{"compound": "PtSrGe", "space_group": "P2_13, No. 198", "method": "r2SCAN+rVV10, harmonic", "upper limit of the phonon spectrum calculated with vdW-corrected r²SCAN [cm^-1]": 258, "vibrational contribution to the entropy at 298 K (r²SCAN with dispersion) [J/(mol K)]": 123.0, "largest imaginary phonon frequency from dispersion-corrected r2SCAN (given as negative, 0 if none) [cm^-1]": 0, "one-dimensional root-mean-square displacement of platinum at 0 K from dispersion-corrected r2SCAN [Å]": 0.03421, "⟨F⟩_Pt (r²SCAN) [N/m]": 170, "RMS displacement of Pt along one axis at 298 K (r2SCAN) [Å]": 0.097}
{"compound": "SrPtAs", "space_group": "P63/mmc", "method": "r2SCAN+rVV10, harmonic", "upper limit of the phonon spectrum calculated with vdW-corrected r²SCAN [cm^-1]": 227, "vibrational contribution to the entropy at 298 K (r²SCAN with dispersion) [J/(mol K)]": 129.0, "largest imaginary phonon frequency from dispersion-corrected r2SCAN (given as negative, 0 if none) [cm^-1]": 0, "one-dimensional root-mean-square displacement of platinum at 0 K from dispersion-corrected r2SCAN [Å]": 0.03573, "⟨F⟩_Pt (r²SCAN) [N/m]": 106, "RMS displacement of Pt along one axis at 298 K (r2SCAN) [Å]": 0.098}
{"compound": "Pt2Zr4N", "space_group": "Fd-3m, No. 227", "method": "r2SCAN+rVV10, harmonic", "upper limit of the phonon spectrum calculated with vdW-corrected r²SCAN [cm^-1]": 481, "vibrational contribution to the entropy at 298 K (r²SCAN with dispersion) [J/(mol K)]": 226.1, "largest imaginary phonon frequency from dispersion-corrected r2SCAN (given as negative, 0 if none) [cm^-1]": 0, "one-dimensional root-mean-square displacement of platinum at 0 K from dispersion-corrected r2SCAN [Å]": 0.03242, "⟨F⟩_Pt (r²SCAN) [N/m]": 127, "RMS displacement of Pt along one axis at 298 K (r2SCAN) [Å]": 0.085}
{"compound": "orthorhombic molybdenum hexafluoride (MoF6)", "method": "r2SCAN+rVV10, harmonic", "upper limit of the phonon spectrum calculated with vdW-corrected r²SCAN [cm^-1]": 784, "vibrational contribution to the entropy at 298 K (r²SCAN with dispersion) [J/(mol K)]": 186.9, "largest imaginary phonon frequency from dispersion-corrected r2SCAN (given as negative, 0 if none) [cm^-1]": 0}
{"compound": "PrBi3Se6", "space_group": "P21/m", "method": "r2SCAN+rVV10, harmonic", "upper limit of the phonon spectrum calculated with vdW-corrected r²SCAN [cm^-1]": 197, "lattice vibrational entropy (r2SCAN, T = 298 K) [J/(mol K)]": 444, "frequency of the most unstable phonon mode from r2SCAN (negative, or 0 if all modes are stable) [cm^-1]": 0}
{"compound": "Li2KBO3", "space_group": "Pnma, No. 62", "method": "r2SCAN+rVV10, harmonic", "upper limit of the phonon spectrum calculated with vdW-corrected r²SCAN [cm^-1]": 1399, "vibrational contribution to the entropy at 298 K (r²SCAN with dispersion) [J/(mol K)]": 127.4, "largest imaginary phonon frequency from dispersion-corrected r2SCAN (given as negative, 0 if none) [cm^-1]": 0}